First-principles data

Zr3Co2Rh in P4/mmm
functional: r2SCAN
B0: 148 GPa

Fr2Hg3Te2 in C2/m
functional: r²SCAN+rVV10
average QTAIM atomic volume of Fr: 42.5 Å^3
average QTAIM atomic volume of Hg: 32.6 Å^3
average QTAIM atomic volume of Te: 48.6 Å^3

AgAu3S2 in R-3m, electron transport
functional: r²SCAN + SOC
thermopower S with 1e+18 carriers/cm³ at 900 K: -637 uV/K
thermopower S with 1e+19 carriers/cm³ at 900 K: -441 uV/K
thermopower S with 1e+20 carriers/cm³ at 900 K: -264 uV/K
thermopower S with 1e+21 carriers/cm³ at 900 K: -135 uV/K

FeP3O9 (iron(III) metaphosphate) in P-1
functional: r²SCAN+U
principal EFG component Vzz at the Fe site: -5.81 ×10²¹ V/m²
EFG asymmetry (Fe): 0.71

cubic TaC(100)/orthorhombic LaScO3(100) junction
functional: r²SCAN+rVV10
shortest interatomic distance across the interface: 2.02 Å
dipole-induced potential shift at the interface: 0.867 eV

BaCu2Se2 in I4/mmm
functional: r2SCAN
B0: 62 GPa

Hg4SSe3 in P-4m2
functional: PET-OMAD-S (machine-learned potential)
remark: without LO-TO splitting
top zone-centre optical mode: 226 cm⁻¹

Li2Pd2Cd2InSn in P-4m2
functional: r2SCAN
N(EF): 0.26 per eV per atom

Sr3CuFe2O8 in Pmm2
functional: r²SCAN+U
calculated band gap: 0.0 eV

Y5AgZn4 in P4/mmm
functional: r2SCAN
elastic stiffness C11: 101 GPa
elastic stiffness C12: 50.0 GPa
elastic stiffness C13: 50.0 GPa
elastic stiffness C33: 99.0 GPa
elastic stiffness C44: 44.4 GPa
elastic stiffness C66: 45.6 GPa

4H-germanium in P6_3/mmc, -1.6% uniaxial deformation along [11-20]
functional: PET-OMat-S (machine-learned potential)
remark: without LO-TO splitting
top zone-centre optical mode: 282 cm⁻¹
experiment: unstrained Ge (diamond type, Fd-3m): highest zone-centre phonon 301 cm⁻¹ (Raman scattering)

Ni5Pt3 in I-4m2
functional: MACE-MPA-0 (machine-learned potential)
B0: 218 GPa

W2Al3Ge in P1
functional: G₀W₀@r²SCAN
τe at 2 eV (G₀W₀): 8.3 fs
hot-electron inelastic mean free path at 2 eV calculated with G0W0: 1.3 nm
hot-electron inelastic mean free path at 5 eV calculated with G0W0: 0.7 nm
τh at 2 eV (G₀W₀): 7.3 fs
hole λ_inel (2 eV, G₀W₀): 1.1 nm

TaNbW6 in P4/mmm
functional: PBEsol
elastic stiffness c33: 486.3 GPa
elastic stiffness c44: 119.4 GPa
ν (Hill average): 0.307
isotropic aggregate VP: 5.104 km/s
transverse elastic wave velocity in the polycrystal: 2.692 km/s
elastic Debye temperature θD: 355.3 K

La4GaSe2S in P2/m
functional: r²SCAN+rVV10
resistivity × MFP, worst axis: 30.1 ×10⁻¹⁶ Ω m²

LaRhGe2Si in I4mm
functional: r2SCAN
N(EF): 0.33 per eV per atom

Mo12Ga2AlSi in Pmmm
functional: r2SCAN
N_4d(EF) of Mo in states/(eV·Mo atom): 0.55
N_4s(EF) of Ga in states/(eV·Ga atom): 0.011
N_4p(EF) of Ga in states/(eV·Ga atom): 0.13
N_3p(EF) of Al in states/(eV·Al atom): 0.16
N_3p(EF) of Si in states/(eV·Si atom): 0.14

CaCuAl in P-62m
functional: PBEsol
remark: without LO-TO splitting
top zone-centre optical mode: 298 cm⁻¹

AuInGa in F-43m, 197Au Mössbauer spectrum
functional: r2SCAN
quadrupole splitting ΔEQ of Au: 0.00 mm/s

CaY2S4 in Pnma
functional: r2SCAN
rms vibrational amplitude of calcium along a single axis at T = 0 K: 0.054 Å
rms vibrational amplitude of yttrium along a single axis at T = 0 K: 0.040 Å
rms vibrational amplitude of sulfur along a single axis at T = 0 K: 0.052 Å

Ca2RhIn in Cm
functional: r²SCAN+rVV10
elastic stiffness C11: 81.8 GPa
elastic stiffness C12: 67.5 GPa
elastic stiffness C13: 26.5 GPa
elastic stiffness C22: 75.7 GPa
elastic stiffness C23: 24.4 GPa
elastic stiffness C33: 13.7 GPa

CaLaPd4Si4 in P4/mmm
functional: r2SCAN
ε2^inter(0.5 eV): 56
ε2^inter(0.75 eV): 43
ε2^inter(1 eV): 30
ε2^inter(1.25 eV): 24
ε2^inter(1.5 eV): 17
ε2^inter(2 eV): 8.4

Sr6Au5Sn in Immm
functional: r2SCAN
resistivity × MFP, worst axis: 25.2 ×10⁻¹⁶ Ω m²

MgPdAu2 in P4/mmm
functional: r2SCAN
principal EFG component Vzz at the Mg site: 0.34 ×10²¹ V/m²
EFG asymmetry (Mg): 0.00
absolute value of the nuclear quadrupole coupling constant of magnesium: 1.64 MHz
highest Mg NQR frequency: 0.493 MHz
principal EFG component Vzz at the Pd site: -4.83 ×10²¹ V/m²
EFG asymmetry (Pd): 0.00

V4Pt2CN in P-3m1
functional: r2SCAN
magnetic moment: 0.0 μB/atom

Fe9Al8In4 in P1, (100) plane strained biaxially by +2.25%
functional: HSE06
magnetic moment: 1.0 μB/atom

V2O5 (vanadium pentoxide) in Cc, Cl-on-O substitution (Cl_O), 4a site at (0.52, 0.16, 0.02)
functional: r²SCAN with HSE06 band edges
ZPL position for hole capture by a center of charge 0: 2.09 eV
lattice relaxation energy for hole capture by the 0 charge state: 0.54 eV
average vibrational quantum for hole capture by a center of charge 0: 95 meV
lower bound on the HR factor for hole capture at charge 0: 5.6
classical hole capture barrier from the configuration coordinate diagram (initial charge 0): 1.12 eV
emission maximum assuming radiative hole capture by a center of charge 0: 1.55 eV

C2/m TaTe2(20-1) on Fd-3m C(110)
functional: r²SCAN+rVV10 with HSE06 band edges
remark: this method failed a lab check: a barrier's change between two metals on one substrate
ΦBn: 3.68 eV
ΦBp: 1.63 eV

C4H13Cl2N5O2 in C2/c
functional: r²SCAN+rVV10
average Bader charge of C: 1.03 e
average Bader charge of H: 0.51 e
average Bader charge of O: -1.24 e
average Bader charge of N: -1.35 e
average Bader charge of Cl: -0.76 e

TiO(SO4) (titanyl sulfate) in Pnma, electron transport
functional: HSE06 + SOC
maximum power factor per unit relaxation time (PF/τ) at 300 K: 29 ×10¹⁰ W/(m K² s)
maximum power factor per unit relaxation time (PF/τ) at 600 K: 42 ×10¹⁰ W/(m K² s)
maximum power factor per unit relaxation time (PF/τ) at 900 K: 47 ×10¹⁰ W/(m K² s)

La4NiAg in P2_1/m
functional: r2SCAN
resistivity × MFP, worst axis: 35.3 ×10⁻¹⁶ Ω m²

permingeatite (Cu3SbSe4)
functional: r2SCAN
density of states at the Fermi level with spin-orbit coupling: 0.23 per eV per atom